monoclinic Cs2H2STe in Pm was studied in PET-MAD-S 1.6 (machine-learned potential), where its maximum phonon frequency at Γ (simulation cell) equals 2633 1/cm.